First-principles data

According to PET-OMAD-S (machine-learned potential), cubic SrCaAuSb in F-43m, #216 (+0.75% uniaxial deformation along [100]) has a lowest zone-center optical phonon frequency (negative if imaginary) of 41.25 1/cm.
At the PET-MAD-S 1.6 (machine-learned potential) level, rhombohedral Ga$_7$P$_5$Sb$_2$ in R3m, #160 shows a lowest zone-center optical phonon frequency (negative if imaginary) of 33.57 1/cm.
According to SevenNet-l3i5 (machine-learned potential), monoclinic Sr$_2$WTiO$_6$ in C2/m, #12 has a lowest zone-center optical phonon frequency (negative if imaginary) of 41.92 1/cm.
According to rVV10, Ge5SnS5Te in P3m1 (-3.6% biaxial strain in the (0001) plane, other dimensions held) has a lowest zone-center optical phonon frequency (negative if imaginary) of 22.32 1/cm.
According to PET-MAD-S 1.6+D3(BJ) (machine-learned potential), rhombohedral Ag$_2$ZrCl$_6$ in R-3, #148 (biaxially strained by -2% in the (0001) plane) has a lowest zone-center optical phonon frequency (negative if imaginary) of 37.29 1/cm.
According to PBEsol, orthorhombic NbTaMo$_4$ in Cmmm, #65 has a lowest zone-center optical phonon frequency (negative if imaginary) of 163.2 1/cm.
At the PET-OMat-S (machine-learned potential) level, hexagonal ZrO in P-62m (+3.6% shear strain between [0001] and [1-100]) shows a lowest zone-center optical phonon frequency (negative if imaginary) of 191.7 1/cm.
According to r2SCAN, tetragonal WRu$_3$Al$_2$ in P4/mmm, #123 (biaxially strained by +2% in the (100) plane) has a lowest zone-center optical phonon frequency (negative if imaginary) of 104.6 1/cm.
According to r2SCAN, Li2ZnGeS4 in I-42m has a lowest zone-center optical phonon frequency (negative if imaginary) of 110.5 1/cm.
At the optB88-vdW level, rhombohedral La$_2$Rh in R-3m, #166 shows a lowest zone-center optical phonon frequency (negative if imaginary) of 78.42 1/cm.
According to SevenNet-l3i5 (machine-learned potential), hexagonal CaCo$_3$B$_2$ in P6/mmm, #191 has a lowest zone-center optical phonon frequency (negative if imaginary) of 165.9 1/cm.
At the r2SCAN level, rhombohedral CdGa$_4$P$_4$S in R3m, #160 shows a lowest zone-center optical phonon frequency (negative if imaginary) of 44.00 1/cm, a mean κ$_{lat}$ (T = 300 K) of 23.12 W/mK, a κ$_{lat}$ ⊥ c at room temperature of 29.66 W/mK and an average κ$_L$ at room temperature (isotopically pure) of 24.68 W/mK.